Computed values

KHSO4 (space group P212121)
functional: r²SCAN
unit cell volume: 398.4 Å³
number of formula units Z: 4

Lu3Ba2F13 (space group No. 8)
functional: GGA-PBE
unit cell volume: 603.0 Å³
number of atoms in the cell: 36
volume per atom: 16.75 Å³

PdPtGeSi (space group No. 11)
functional: PET-OMat-S (machine-learned potential)
unit cell volume: 128.2 Å³
number of atoms in the cell: 8
volume per atom: 16.02 Å³

CdTl2F4 (space group No. 139)
functional: r²SCAN
unit cell volume: 265.3 Å³
number of formula units Z: 2

scheelite-type Mo2BiLiO8 (space group No. 82)
functional: r2SCAN+rVV10
unit cell volume (24 atoms): 300.7 Å³

TiSiC2 (space group No. 156)
functional: PET-OMat-S (machine-learned potential)
unit cell volume: 94.92 Å³
number of atoms in the cell: 8

Ti3La2Ag2O10 (space group No. 139)
functional: GGA-PBE
unit cell volume: 435.5 Å³
number of atoms in the cell: 34

Ga2SSe2 (space group I41md)
functional: r²SCAN
unit cell volume: 553.1 Å³
number of formula units Z: 4

HgZnBe2S4 (space group No. 6)
functional: sX-LDA
unit cell volume (8 atoms): 141.4 Å³
volume per atom: 17.67 Å³

AlGaSc2O6 (space group No. 146)
functional: SevenNet-0 (machine-learned potential)
unit cell volume (hexagonal axes, 30 atoms): 316.2 Å³
volume per atom: 10.54 Å³

Bi3Nb2Ta (space group No. 109)
functional: r²SCAN
unit cell volume: 550.5 Å³
number of formula units Z: 4

In4AuAg (space group No. 123)
functional: PET-OMat-S (machine-learned potential)
unit cell volume: 151.3 Å³
number of formula units Z: 1

AuRhSr2C (space group No. 123)
functional: HSE
unit cell volume: 115.9 Å³
number of atoms in the cell: 5

AuLi3B4C4 (space group No. 10)
functional: MACE-MPA-0 (machine-learned potential)
unit cell volume (Z = 1): 102.6 Å³
volume per atom: 8.552 Å³

Zn3Cu2Mg (space group No. 65)
functional: SevenNet-l3i5 (machine-learned potential)
unit cell volume: 184.4 Å³
number of formula units Z: 2

IrSrAs (space group No. 109)
functional: r²SCAN
unit cell volume (Z = 4): 271.9 Å³

NaCsP3 (space group No. 69)
functional: r2SCAN+rVV10
unit cell volume (40 atoms): 1132 Å³

NaCl-type cesium fluoride
functional: r2SCAN+rVV10
unit cell volume (Z = 4): 211.0 Å³
volume per atom: 26.37 Å³

V2MnCs2O6Cl2 (space group No. 35)
functional: r2SCAN+U
unit cell volume: 549.6 Å³
number of formula units Z: 2

Rb2GeSnIBr5 (space group No. 47)
functional: PET-OMat-S (machine-learned potential)
unit cell volume: 389.8 Å³
number of atoms in the cell: 10

Mn3HgS4 (space group Pmm2)
functional: GGA-PBEsol
remark: not the ground state
unit cell volume: 177.1 Å³
number of atoms in the cell: 8

Zn4HgTe5 (space group No. 119)
functional: TM
unit cell volume: 581.6 Å³
number of formula units Z: 2

Al3NiCuIrLa3 (space group No. 189)
functional: SOGGA
unit cell volume: 358.1 Å³
number of formula units Z: 2

Ga2AlN3 (space group Cmc21)
functional: r2SCAN+rVV10
unit cell volume (24 atoms): 264.2 Å³

VZn2N3 (space group No. 36)
functional: r²SCAN
unit cell volume (Z = 4): 275.5 Å³
volume per atom: 11.48 Å³

SnIr2Sb (space group No. 26)
functional: r²SCAN
unit cell volume (Z = 2): 152.3 Å³

SnPtBaGe2 (space group No. 42)
functional: HSE
unit cell volume: 466.7 Å³
number of formula units Z: 4

C10H4Sb2S2 (space group No. 14)
functional: rVV10
unit cell volume: 542.5 Å³
number of formula units Z: 2
volume per atom: 15.07 Å³

CaCs2O2 (space group No. 72)
functional: r2SCAN+rVV10
unit cell volume: 481.0 Å³
number of atoms in the cell: 20

Mo3NbSe5Te3 (space group No. 156)
functional: BEEF-vdW
unit cell volume: 289.8 Å³
number of atoms in the cell: 12

Tl2TeCl2Br4 (space group No. 12)
functional: HSE
unit cell volume (Z = 2): 618.6 Å³

wurtzite gallium phosphide
functional: GGA-PBE
unit cell volume: 83.89 Å³
number of atoms in the cell: 4